formula, symmetry, method, result
CsSmCdSe3 (cesium samarium cadmium selenide), "Cmcm, #63", AM05, unit cell volume 779.0 Å³; number of atoms in the cell 24; volume per atom 32.46 Å³
Sc3Co6In2Ga, C2/m, DFT-r2SCAN, conventional cell volume 337.3 Å³; number of atoms in the cell 24
Ba2SnTiO6 (barium tin titanium oxide), "Fm-3m, #225", rigid-ion Morse (force field), cell volume V 536.0 Å³; number of atoms in the cell 40; volume per atom 13.40 Å³
BaPdS6 (barium palladium sulfide), "P-1, #2", DFT-r2SCAN, cell volume 239.9 Å³; number of formula units Z 1
InNiAu2Sn2 intermetallic, "Immm, #71", DFT-r2SCAN, cell volume V (12 atoms) 236.5 Å³
MgPbCdSnTe4, "P2/m, #10", SevenNet-0 (machine-learned potential), conventional cell volume 246.4 Å³; number of formula units Z 1; volume per atom 30.80 Å³
CuPt-ordered Ga2AsSb, R3m, DFT (LDA), "volume of the conventional unit cell (hexagonal axes, 12 atoms) 299.7 Å³"
TaNb3Sb4 (tantalum niobium antimonide), "C2, #5", MACE-MPA-0 (machine-learned potential), cell volume 344.4 Å³; number of formula units Z 2